1. SiI4 (silicon(IV) iodide) (space group I-42m, No. 121): r2SCAN meta-GGA volume of the unit cell (10 atoms) 482.6 Å³